Simulation summary

compound & symmetry & case & functional & remark & result \\
\hline
quartz (SiO$_2$) & P3$_2$21, #154 & P$_{Si}$-v$_{O}$ complex & hybrid DFT (HSE06) & - & trap level E$_t$ − E$_v$ (+1/0) 5.51 eV; trap depth E$_c$ − E$_t$ (+1/0) 2.27 eV \\
RaPbTeO6 & P312 & - & DFT (r2SCAN) & - & E$_{hull}$ 0.0 meV atom⁻¹; E$_{coh}$ per atom 4.24 eV per atom; D$_{calc}$ 7.00 g/cm3; formation enthalpy with spin-orbit coupling -1.583 eV per atom \\
NiGaMo$_2$O$_8$ & P1, #1 & - & r2SCAN+U & - & maximum atomic magnetic moment μ$_{max}$ 1.67 μB; spontaneous magnetization 0.00 T; energy of the lowest non-ferromagnetic order relative to the ferromagnetic state -27 meV per magnetic atom \\
Zr$_3$S$_2$Te$_4$ & P3m1, #156 & - & r2SCAN+rVV10 & - & density of states within about 0.2 eV of the Fermi energy 0.156 states/eV per atom; G$_{Hill}$ 20.17 GPa; E$_{VRH}$ 49.34 GPa; elastic stiffness c11 90.80 GPa; elastic stiffness c12 19.73 GPa; elastic stiffness c13 10.41 GPa \\
Y$_2$GeS & R$\bar{3}$m, #166 & - & DFT (r2SCAN) & - & bulk modulus 75 GPa \\
ZnGa$_2$Te$_3$S & P1, #1 & - & r2SCAN and r2SCAN+rVV10 & signs depend on the cell's orientation & linear electro-optic coefficient r$_{43}$ 0.94 pm/V; linear electro-optic coefficient r$_{31}$ 0.84 pm/V; linear electro-optic coefficient r$_{53}$ 0.71 pm/V; linear electro-optic coefficient r$_{42}$ 0.62 pm/V; linear electro-optic coefficient r$_{32}$ 0.55 pm/V; linear electro-optic coefficient r$_{61}$ -0.54 pm/V \\
Rb$_2$UZrO$_6$ & Fm$\bar{3}$m, #225 & - & DFT (r2SCAN) & - & distance between the nearest uranium and oxygen atoms 2.10 Å; distance between the nearest zirconium and oxygen atoms 2.12 Å; distance between the nearest rubidium and oxygen atoms 2.99 Å \\
HfSiO4 & I41/amd & F on O's site & hybrid DFT (HSE06) & - & metastable trap level E$_t$ − E$_v$ (+1/0) 6.21 eV; metastable trap depth E$_c$ − E$_t$ (+1/0) 1.03 eV \\
TiGe$_2$ & Cmcm, #63 & (010) slab, top layer Ge, then Ti & DFT (r2SCAN) & - & E$_{vac}$ − E$_F$ 4.24 eV \\
Bi$_3$NbO$_5$ & Pc, #7 & - & r2SCAN+rVV10 & - & volume 16.7 Å3/atom \\
CoNiIr$_2$ & C2/m, #12 & - & DFT (r2SCAN) & - & D$_{calc}$ 16.3 g/cm3 \\
Be$_2$GeO$_4$ & I$\bar{4}$2d, #122 & - & hybrid DFT (HSE06) & - & computed E$_g$ 5.97 eV \\
trirutile CoSb$_2$O$_6$ & - & - & optB86b-vdW & in its own antiferromagnetic order & net magnetic moment μ 0.00 μB per atom \\
Fe$_6$Si$_2$B & P$\bar{6}$2m, #189 & - & DFT (r2SCAN) & - & maximum atomic magnetic moment μ$_{max}$ 2.45 μB; spontaneous magnetization 1.61 T; modulus of the electron spin polarization P(E$_F$) 47 %; energy of the lowest non-ferromagnetic order relative to the ferromagnetic state 61 meV per magnetic atom \\
AgSbO$_3$ & Fd$\bar{3}$m, #227 & XPS Sb 3d5/2 signal & hybrid DFT (HSE06) & - & core-electron binding energy (CEBE) measured from the VB top 525.30 eV \\
Chevrel phase LiMo6Se8 & R-3 & - & DFT (r2SCAN) & - & second-order elastic constant C$_{15}$ -2.5 GPa \\
Mn$_5$SnO$_8$ & P1, #1 & - & r2SCAN+U & - & volume 11.9 Å3/atom \\
Ba$_2$CaCl$_6$ & P$\bar{6}$2m, #189 & at the lattice parameters of Ba$_2$SrCl$_6$ & DFT (r2SCAN) & - & static dielectric constant ε$_0$ 13.7 \\
RbUTaO$_6$ & Imma, #74 & - & DFT (r2SCAN) & - & distance between the nearest tantalum and oxygen atoms 1.95 Å; distance between the nearest uranium and oxygen atoms 2.06 Å; distance between the nearest rubidium and oxygen atoms 3.15 Å \\
ZrBe$_5$ & P6/mmm, #191 & (10$\bar{1}$1) slab, top layer half a layer of Be, then Be and Be and, on the other side, top layer half a layer of Be, then ZrBe$_2$ & DFT (r2SCAN) & - & average surface formation energy 2.76 J m-2; mean direction-averaged surface stress (tensile positive) 1.8 N/m \\
Cu$_4$RuAl$_5$ & P4/mmm, #123 & - & DFT-PBEsol & - & lowest q = 0 optical phonon frequency ν$_{opt}$ (minus sign if imaginary) 81.04 1/cm \\
La3Ni2Zn2 & C2/m & - & DFT (r2SCAN) & - & volume-normalised absorption cross-section of a small spherical particle in water over 400–700 nm 19 μm²/μm³; volume-normalised absorption cross-section of a small spherical particle in water over 700–1350 nm 5.1 μm²/μm³ \\
Sr$_2$ScNbO$_6$ & R$\bar{3}$, #148 & - & HSE06+BSE & - & E$_b$^exc of the direct-exciton ground state 0.855 eV; n(589 nm) with excitonic effects 2.208 \\
W$_2$Mn$_3$Co & R$\bar{3}$m, #166 & - & DFT (r2SCAN) & - & volume-normalised absorption cross-section of a small spherical particle in water over 400–700 nm 9.0 μm²/μm³; volume-normalised absorption cross-section of a small spherical particle in water over 700–1350 nm 3.2 μm²/μm³ \\
CuCoIrO$_6$ & P$\bar{1}$, #2 & - & r2SCAN+U & - & size of the spin moment per copper atom with spin-orbit interaction included 0.67 μB; size of the spin moment per iridium atom with spin-orbit interaction included 0.48 μB \\
Sc$_2$(CN$_2$)$_3$ & R$\bar{3}$c, #167 & (01$\bar{1}$2) slab, top layer N, then C, from the bulk band edges & hybrid DFT (HSE06) & - & E$_{vac}$ − E$_{CBM}$ 2.84 eV \\
RbLi2Ga2(BO3)3 & P2/c & - & DFT (r2SCAN) & - & energy separation between the two highest valence bands 0.00 eV \\
Y5Co2Bi & I4/mcm & - & DFT (r2SCAN) & - & logarithmic volume derivative of the magnetic moment 1.55; bulk modulus B 55.7 GPa \\
WTe2I & Pmmn & - & r2SCAN+rVV10 & - & D$_{calc}$ 7.91 g/cm3; formation energy ΔE$_{cp}$ relative to the most competing phases 74 meV atom⁻¹; E$_{coh}$ per atom 3.78 eV per atom; electronic density of states at the Fermi level N(E$_F$) 0.36 per eV per atom \\
LaBi$_3$Mn$_4$O$_{12}$ & Pm, #6 & - & r2SCAN+U & - & EFG tensor eigenvalue V$_{zz}$ for La 11.0 ×10²¹ V/m²; lanthanum electric field gradient (EFG) asymmetry parameter 0.48; abs(C$_Q$) for La 55.0 MHz; La NQR frequency ν$_{NQR}$ (highest line) 11.5 MHz \\
La$_2$PdSn & Amm2, #38 & - & DFT (r2SCAN) & - & average Bader charge of La 1.39 e; average Bader charge of Pd -1.42 e; average Bader charge of Sn -1.36 e \\
Mg$_2$Si$_5$N$_8$ & Cc, #9 & - & DFT (r2SCAN) & signs depend on the cell's orientation & electronic EO coefficient r$_{53}$^el -0.26 pm/V; electronic EO coefficient r$_{33}$^el 0.23 pm/V; electronic EO coefficient r$_{11}$^el 0.09 pm/V; electronic EO coefficient r$_{21}$^el 0.07 pm/V; electronic EO coefficient r$_{13}$^el -0.09 pm/V; electronic EO coefficient r$_{51}$^el -0.09 pm/V \\